{"formula": "CaAg4MgO4", "sg": "P63/mmc", "xc": "r²SCAN", "unit-cell volume [Å³]": 264.2, "number of formula units Z": 2}
{"formula": "MgZn2S3", "sg": "Imm2", "xc": "SevenNet-l3i5 (machine-learned potential)", "unit-cell volume (12 atoms) [Å³]": 254.0}
{"formula": "Rb31BaAcTi7O32", "sg": "P1", "xc": "r²SCANh", "volume of the unit cell (Z = 1) [Å³]": 1575}
{"formula": "GeCl3", "sg": "R-3", "xc": "rev-vdW-DF2", "volume of the unit cell (hexagonal axes, 24 atoms) [Å³]": 726.9, "volume per atom [Å³]": 30.29}
{"formula": "Sn3Si5", "sg": "R3m", "xc": "PET-OMat-S (machine-learned potential)", "volume of the conventional unit cell (hexagonal axes) [Å³]": 621.8, "number of formula units Z": 3}
{"formula": "SrCdSn2O6", "sg": "P-1", "xc": "HSE06", "unit cell volume (20 atoms) [Å³]": 276.8}
{"formula": "Sc2AlGaO6", "sg": "R3", "xc": "LDA", "unit cell volume (hexagonal axes) [Å³]": 297.7, "number of formula units Z": 3, "volume per atom [Å³]": 9.925}
{"formula": "K6Ag2IBr3", "sg": "C2", "xc": "HISS", "volume of the unit cell [Å³]": 975.1, "number of formula units Z": 2, "volume per atom [Å³]": 40.63}
{"formula": "Pd2Si5GeP4", "sg": "P1", "xc": "r²SCAN", "unit-cell volume (12 atoms) [Å³]": 209.4}
{"formula": "CoFe2Si", "sg": "Fm-3m", "xc": "PET-OMat-S (machine-learned potential)", "cell volume [Å³]": 175.0, "number of atoms in the cell": 16, "volume per atom [Å³]": 10.94}
{"formula": "barium sulfate (BaSO4)", "sg": "Pnma", "xc": "r²SCAN+rVV10", "conventional cell volume [Å³]": 341.0, "number of atoms in the cell": 24}
{"formula": "V2AlAs3", "sg": "P63/mcm", "xc": "r²SCAN+rVV10", "cell volume V [Å³]": 205.6, "number of formula units Z": 2}
{"formula": "Pd2CuSn", "sg": "P4/mmm", "xc": "HISS+SOC", "unit cell volume [Å³]": 61.21, "number of formula units Z": 1}
{"formula": "LaPdSn", "sg": "P-6m2", "xc": "r²SCAN+SOC", "conventional cell volume [Å³]": 75.75, "number of atoms in the cell": 3}
{"formula": "GeP3", "sg": "R-3m", "xc": "PBE+rVV10L", "unit cell volume (hexagonal axes, 24 atoms) [Å³]": 429.3}
{"formula": "Cs2LiAlAs2", "sg": "Ibam", "xc": "PBEsol", "conventional cell volume (24 atoms) [Å³]": 679.4}